{"compound": "Sr3PbTe4", "space_group": "Pmmm, No. 47", "method": "r2SCAN+rVV10", "electric field gradient Vzz at Pb [×10²¹ V/m²]": 1.03, "asymmetry parameter of the electric field gradient at Pb": 0.83}
{"compound": "cubic CsF(110)/orthorhombic KCuO2(110) heterostructure, coincidence cell 3", "method": "r2SCAN+rVV10 with HSE06 band edges", "valence band step from KCuO2 to CsF [eV]": -1.79, "conduction band step from KCuO2 to CsF [eV]": 2.61}
{"compound": "K2LiOCl", "space_group": "P4/mmm, No. 123", "method": "r2SCAN shifted to the HSE06 gap", "direct optical absorption onset E_onset at 1 μm⁻¹ [eV]": 3.99, "computed onset–gap separation (E_onset − E_gap) [eV]": 0.31, "direct optical absorption onset E_onset at 10 μm⁻¹ [eV]": 5.84, "α_direct at λ = 589 nm [per μm]": 0.00, "ideal solar cell efficiency for a 0.5 μm thick absorber with direct absorption only [%]": 0.0}
{"compound": "Zr6MnBi2", "space_group": "P-62m, No. 189", "method": "r2SCAN", "incompressibility [GPa]": 99}
{"compound": "TaRhCoZn", "space_group": "I-4m2, No. 119", "method": "r2SCAN+rVV10", "density of states within about 0.4 eV of the Fermi energy [states/eV per atom]": 0.368}
{"compound": "Ge7Si9", "space_group": "R3m, No. 160", "method": "SG4", "computed Eg [eV]": 0.3}
{"compound": "TaCr2", "space_group": "P63/mmc", "system": "(10-11) surface, ending in half a plane of Cr over 2 Cr", "method": "r2SCAN", "surface energy γ [J/m2]": 3.6}
{"compound": "KBePO4", "space_group": "Pna21", "system": "at 300 K", "method": "r2SCAN", "frequency at 90% cumulative lattice thermal conductivity for 100 nm grains [cm-1]": 559}
{"compound": "P4/mmm CoPt(001) on Fm-3m PbS(100)", "method": "r2SCAN+rVV10", "d_min (film–substrate) [Å]": 2.21}
{"compound": "SnH8", "space_group": "I-4m2", "system": "at 1 GPa", "method": "G0W0+BSE", "lowest direct exciton binding energy [eV]": 0.946, "energy of the lowest optically active exciton [eV]": 7.824, "refractive index at λ = 589 nm from the Bethe–Salpeter equation": 1.642}
{"compound": "Sr3(BO3)P", "space_group": "P6_3/mmc, No. 194", "system": "C_P center", "method": "r2SCAN with HSE06 band edges", "(2+/+) thermodynamic transition level above the valence band edge [eV]": 0.22, "(2+/+) thermodynamic transition level below the conduction band edge [eV]": 2.69, "(+/0) thermodynamic transition level above the valence band edge [eV]": 0.96, "(+/0) thermodynamic transition level below the conduction band edge [eV]": 1.95, "(0/-) thermodynamic transition level above the valence band edge [eV]": 1.87, "(0/-) thermodynamic transition level below the conduction band edge [eV]": 1.04}
{"compound": "Nb2Rh2GaSb", "space_group": "I-42d, No. 122", "method": "r2SCAN", "shortest Nb–Rh bond length [Å]": 2.57, "shortest Rh–Ga bond length [Å]": 2.61, "shortest Rh–Sb bond length [Å]": 2.64}
{"compound": "Fe3AlC", "space_group": "R-3m, No. 166", "method": "r2SCAN", "mass density [g cm⁻³]": 6.18}
{"compound": "InS", "space_group": "I4/mmm", "system": "S vacancy", "method": "HSE06", "(2+/+) thermodynamic transition level above the valence band edge [eV]": 0.62, "(2+/+) thermodynamic transition level below the conduction band edge [eV]": 0.00, "(+/0) thermodynamic transition level above the valence band edge [eV]": 0.62, "(+/0) thermodynamic transition level below the conduction band edge [eV]": 0.00}
{"compound": "GeSi", "space_group": "P-6m2", "method": "HSE06", "computed min. direct gap [eV]": 1.12, "computed SOC-corrected band gap [eV]": 0.84, "experiment": "Si0.5Ge0.5 (alloy, amorphous): optical gap = 1.43 eV (film, hydrogenated a-Si,Ge:H, about 50 at.% Ge, magnetron sputtered, Tauc plot)"}
{"compound": "BaCuTeF", "space_group": "P4/nmm", "system": "neutral Ba vacancy, Ba-rich", "method": "r2SCAN", "unrelaxed defect formation energy [eV]": 5.82, "net magnetic moment change Δμ [Bohr magnetons]": 0.0}